Simulation summary

CsCuCl2 (space group R-3m); r2SCAN+rVV10; D_calc: 3.61 g/cc; decomposition energy (negative if stable): 79 meV per atom; cohesive energy per atom: 3.32 eV atom⁻¹